## LaIn3O6 in P-3m1
r2SCAN results
cell volume: 146.4 Å³
number of atoms in the cell: 10

## rock salt NaF
PBE results
unit cell volume (8 atoms): 103.6 Å³

## La3Ge2Br3 in C2/m
r²SCAN+rVV10 results
cell volume (32 atoms): 952.3 Å³

## HfBaF6 in R-3
r2SCAN results
unit cell volume (hexagonal axes): 355.7 Å³
number of formula units Z: 3
volume per atom: 14.82 Å³

## NbTi2C in C2/m
rev-vdW-DF2 results
cell volume (8 atoms): 113.0 Å³
volume per atom: 14.12 Å³

## PbAs2O6 in P-31m
MACE-MPA-0 (machine-learned potential) results
unit cell volume: 119.9 Å³
number of atoms in the cell: 9

## AgAuTi2 in Pmma
MACE-MPA-0 (machine-learned potential) results
unit cell volume: 135.8 Å³
number of atoms in the cell: 8

## HfZr2Si3N8 in P1
PET-OMat-S (machine-learned potential) results
cell volume V (14 atoms): 167.7 Å³